Computed values

* BaNbBiO₆ (P312): MS-PBEl cell volume (9 atoms) 154.3 Å³
* RuFe4 (Fmmm): PBEsol cell volume 234.0 Å³, number of formula units Z 4, volume per atom 11.70 Å³
* Y3Cu9Al2 (Immm): r2SCAN cell volume (28 atoms) 446.3 Å³
* AlBPSb (P3m1): PBEsol cell volume (4 atoms) 77.35 Å³
* ZrPt₂CoSi₄ (Pm): PET-OMat-S (machine-learned potential) cell volume (Z = 1) 120.7 Å³, volume per atom 15.09 Å³
* PtCu4Al5 (C2/m): PET-OMat-S (machine-learned potential) cell volume 288.5 Å³, number of formula units Z 2
* Co4CuIn (F-43m): PBEsol cell volume 297.4 Å³, number of formula units Z 4
* Pt₂CdZn (P4/mmm): PW91 cell volume 64.27 Å³, number of formula units Z 1, volume per atom 16.07 Å³
* Heusler Co₂HfSn (Fm3̄m): r2SCAN cell volume 240.2 Å³, number of formula units Z 4, volume per atom 15.01 Å³
* Pr₂Os₃ (Immm): r²SCAN+rVV10 cell volume (Z = 2) 218.2 Å³
* Zr₂TaNbGe₂ (Immm): SevenNet-l3i5 (machine-learned potential) cell volume 225.2 Å³, number of atoms in the cell 12
* Ga2AlBAs4 (Cm): PBEsol cell volume 324.1 Å³, number of atoms in the cell 16
* C₈H₈BrNO₂ (P2₁): r²SCAN+D3(BJ)-ATM cell volume (Z = 2) 415.8 Å³
* RbK₂As₇ (P1̄): r²SCAN+rVV10 cell volume (20 atoms) 651.6 Å³
* Y₂GeI₂ (R3̄m): vdW-DF3-opt2 cell volume (hexagonal axes) 479.2 Å³, number of atoms in the cell 15
* InB3N2As2 (Imm2): r²SCAN+D3(BJ) cell volume 251.8 Å³, number of atoms in the cell 16
* YGa (Cmcm): r2SCAN cell volume 191.3 Å³, number of atoms in the cell 8
* YCo₂B₆ (Pmma): PBE cell volume (18 atoms) 161.5 Å³
* CdSc₂Zn (P4/mmm): HSE06 cell volume 81.70 Å³, number of formula units Z 1
* PtSnSi (R3̄m): r2SCAN cell volume (hexagonal axes) 356.8 Å³, number of formula units Z 6
* soda ash (P2₁/m): r2SCAN cell volume (12 atoms) 143.2 Å³
* CaO2 (Pnma): r2SCAN cell volume 149.8 Å³, number of atoms in the cell 12
* neodymium chromate(V) (I4₁/amd): PBEsol cell volume 331.0 Å³, number of atoms in the cell 24
* La₄GeSi (C2/c): r2SCAN cell volume 725.8 Å³, number of formula units Z 4
* Sr₂MgGe₂ (P4/mbm): r2SCAN cell volume 276.2 Å³, number of formula units Z 2
* Hf₃Zr₃AlSb₂ (P6̄2m): r2SCAN cell volume (9 atoms) 196.2 Å³
* V₂Ta₃Nb₂C₇ (R3m): SevenNet-l3i5 (machine-learned potential) cell volume (hexagonal axes, 42 atoms) 450.1 Å³
* Pb₂Ti₇SnO₂₀ (Cmm2): r²SCAN+rVV10 cell volume 670.8 Å³, number of atoms in the cell 60
* Ce₄B₂C₃N (Amm2): r²SCAN+rVV10 cell volume (Z = 2) 294.6 Å³
* InAlN₂ (R3m): PET-OMAD-S (machine-learned potential) cell volume (hexagonal axes) 154.9 Å³, number of formula units Z 3
* Y₂RuAgC (P4/mmm): HSE06 cell volume (Z = 1) 95.93 Å³
* C₇H₉NO₂Se (P1): PET-OMAD-S+D3(BJ) (machine-learned potential) cell volume (40 atoms) 378.5 Å³